BaMgAlSn₂ in I4̄m2, #119
functional: r2SCAN
Al–Sn nearest-neighbor distance: 2.87 Å
Mg–Sn nearest-neighbor distance: 2.87 Å
Ba–Sn nearest-neighbor distance: 3.67 Å